{"compound": "AgIn2Ga2", "space_group": "P4/mbm", "method": "r2SCAN", "electric field gradient Vzz at Ga [×10²¹ V/m²]": 2.95, "Ga quadrupolar asymmetry parameter ηQ": 0.28, "magnitude of CQ(Ga) [MHz]": 12.2, "maximum gallium nuclear quadrupole resonance (NQR) frequency [MHz]": 6.18}
{"compound": "Sc4RhAu2Zn", "space_group": "R-3m, rhombohedral", "method": "r2SCAN", "electric field gradient Vzz at Rh [×10²¹ V/m²]": 1.55, "Rh quadrupolar asymmetry parameter ηQ": 0.00, "electric field gradient Vzz at Zn [×10²¹ V/m²]": -1.51, "Zn quadrupolar asymmetry parameter ηQ": 0.00, "magnitude of CQ(Zn) [MHz]": 4.45, "maximum zinc nuclear quadrupole resonance (NQR) frequency [MHz]": 1.33}
{"compound": "La3Sc", "space_group": "I4/mmm, tetragonal", "method": "r2SCAN", "electric field gradient Vzz at Sc [×10²¹ V/m²]": -1.15, "Sc quadrupolar asymmetry parameter ηQ": 0.00, "magnitude of CQ(Sc) [MHz]": 6.09, "maximum scandium nuclear quadrupole resonance (NQR) frequency [MHz]": 1.31}
{"compound": "VZn2", "space_group": "I4/mmm", "method": "r2SCAN", "electric field gradient Vzz at V [×10²¹ V/m²]": -0.65, "V quadrupolar asymmetry parameter ηQ": 0.06, "magnitude of CQ(V) [MHz]": 0.819, "maximum vanadium nuclear quadrupole resonance (NQR) frequency [MHz]": 0.175, "electric field gradient Vzz at Zn [×10²¹ V/m²]": -2.80, "Zn quadrupolar asymmetry parameter ηQ": 0.13}
{"compound": "Hf6ON", "space_group": "R-3, rhombohedral", "method": "r2SCAN", "electric field gradient Vzz at Hf [×10²¹ V/m²]": -14.7, "Hf quadrupolar asymmetry parameter ηQ": 0.45, "magnitude of CQ(Hf) [MHz]": 1199, "maximum hafnium nuclear quadrupole resonance (NQR) frequency [MHz]": 252, "electric field gradient Vzz at O [×10²¹ V/m²]": -0.12, "O quadrupolar asymmetry parameter ηQ": 0.00}
{"compound": "celecoxib form III (C17H14F3N3O2S)", "method": "r2SCAN+rVV10", "electric field gradient Vzz at S [×10²¹ V/m²]": 2.61, "S quadrupolar asymmetry parameter ηQ": 0.29, "magnitude of CQ(S) [MHz]": 4.38, "maximum sulfur nuclear quadrupole resonance (NQR) frequency [MHz]": 2.22}
{"compound": "AgCuIn2Te4", "space_group": "I-4, tetragonal", "method": "r2SCAN+rVV10", "electric field gradient Vzz at Ag [×10²¹ V/m²]": -0.45, "Ag quadrupolar asymmetry parameter ηQ": 0.00, "electric field gradient Vzz at Cu [×10²¹ V/m²]": 0.56, "Cu quadrupolar asymmetry parameter ηQ": 0.00, "magnitude of CQ(Cu) [MHz]": 2.98, "maximum copper nuclear quadrupole resonance (NQR) frequency [MHz]": 1.49}
{"compound": "CsPb2AlCl8", "space_group": "P-1, triclinic", "method": "r2SCAN+rVV10", "electric field gradient Vzz at Cs [×10²¹ V/m²]": 4.14, "Cs quadrupolar asymmetry parameter ηQ": 0.63, "magnitude of CQ(Cs) [MHz]": 0.344, "maximum cesium nuclear quadrupole resonance (NQR) frequency [MHz]": 0.071, "electric field gradient Vzz at Pb [×10²¹ V/m²]": -14.1, "Pb quadrupolar asymmetry parameter ηQ": 0.97}